Simulation summary

1. niobium molybdenum oxide Nb2MoO8 [P1, no. 1]: DFT (r2SCAN) Mo–O nearest-neighbor distance 1.72 Å, Nb–O nearest-neighbor distance 1.78 Å
2. ordered Ga0.25In0.75N [Pmn2_1, no. 31]: DFT (r2SCAN) (remark: without LO-TO splitting) ω_max(Γ) 635 1/cm
3. Y-Pd-Ga compound YPd2Ga [Pnma, no. 62]: DFT (r2SCAN) ħω_p (intraband, unscreened) 3.55 eV, lowest bare plasma energy over all polarisations 2.90 eV, lowest plasmon excitation energy 12.43 eV, negative of the ratio of the real to the imaginary part of the permittivity at 633 nm 0.19, fraction of incident sunlight absorbed by an opaque specimen 43 %, fraction of daylight transmitted by a 10-nm-thick film 29 %
4. dolomite-type B2MgO6Sn, Si_B center, defect formation energy minimized over growth conditions: r²SCAN with HSE06 band edges formation energy with the Fermi level at midgap 1.63 eV